r²SCAN gives NdBi2O4I [P4/mmm] (at a temperature of 600 K) a phonon frequency below which 50% of the heat is carried of 62 cm-1 and a phonon frequency below which 90% of the heat is carried of 288 cm-1.
r²SCAN gives Y3NiAlS7 [P63] (at 600 K) a phonon frequency below which 50% of the heat is carried of 43 cm-1 and a phonon frequency below which 90% of the heat is carried of 101 cm-1.
r²SCAN gives T2-MgAl2C2 (at a temperature of 300 K) a phonon frequency below which 50% of the heat is carried of 145 cm-1 and a phonon frequency below which 90% of the heat is carried of 379 cm-1.
r²SCAN predicts that Co3MnSe4 [P-43m] (at 600 K) has a phonon frequency below which 50% of the heat is carried of 37 cm-1 and a phonon frequency below which 90% of the heat is carried of 107 cm-1.
r2SCAN+U predicts that K2CoF4 [C2/m] (at 300 K) has a phonon frequency below which 50% of the heat is carried of 67 cm-1 and a phonon frequency below which 90% of the heat is carried of 296 cm-1.
r2SCAN+U predicts that olivine MgNiSiO4 (at a temperature of 300 K) has a phonon frequency below which 50% of the heat is carried of 89 cm-1 and a phonon frequency below which 90% of the heat is carried of 204 cm-1.
r²SCAN predicts that Ag2Mg3F8 [C2/m] (at a temperature of 300 K) has a phonon frequency below which 50% of the heat is carried of 48 cm-1 and a phonon frequency below which 90% of the heat is carried of 290 cm-1.
r2SCAN+U gives NiMnO2(OH) [Cmc2_1] (at a temperature of 300 K) a phonon frequency below which 50% of the heat is carried of 101 cm-1 and a phonon frequency below which 90% of the heat is carried of 249 cm-1.
r²SCAN predicts that Zn2Si2As3P [C2] (at a temperature of 300 K) has a phonon frequency below which 50% of the heat is carried of 48 cm-1 and a phonon frequency below which 90% of the heat is carried of 93 cm-1.
r²SCAN gives CsNaTiO3 [Cmcm] (at a temperature of 300 K) a phonon frequency below which 50% of the heat is carried of 56 cm-1 and a phonon frequency below which 90% of the heat is carried of 415 cm-1.
r2SCAN+U predicts that MgMnSiO5 [P-1] (at 300 K) has a phonon frequency below which 50% of the heat is carried of 215 cm-1 and a phonon frequency below which 90% of the heat is carried of 551 cm-1.
r2SCAN+U predicts that CoSn2O5 [Cmcm] (at a temperature of 600 K) has a phonon frequency below which 50% of the heat is carried of 59 cm-1 and a phonon frequency below which 90% of the heat is carried of 253 cm-1.
r²SCAN gives monoclinic SiP2O7 (at a temperature of 600 K) a phonon frequency below which 50% of the heat is carried of 111 cm-1 and a phonon frequency below which 90% of the heat is carried of 416 cm-1.
r²SCAN gives half-Heusler NbCoSn (at a temperature of 300 K) a phonon frequency below which 50% of the heat is carried of 95 cm-1 and a phonon frequency below which 90% of the heat is carried of 194 cm-1.
r²SCAN predicts that CaYRh2Zn [Imm2] (at a temperature of 600 K) has a phonon frequency below which 50% of the heat is carried of 55 cm-1 and a phonon frequency below which 90% of the heat is carried of 114 cm-1.
r2SCAN+U+rVV10 predicts that CsCrCl3 [C2/c] (at a temperature of 300 K) has a phonon frequency below which 50% of the heat is carried of 35 cm-1 and a phonon frequency below which 90% of the heat is carried of 118 cm-1.
r²SCAN gives mazorite (Ba3(PO4)2) (at a temperature of 300 K) a phonon frequency below which 50% of the heat is carried of 47 cm-1 and a phonon frequency below which 90% of the heat is carried of 165 cm-1.
r²SCAN gives BaAgCrSe3 [P2_1/m] (at a temperature of 300 K) a phonon frequency below which 50% of the heat is carried of 27 cm-1 and a phonon frequency below which 90% of the heat is carried of 109 cm-1.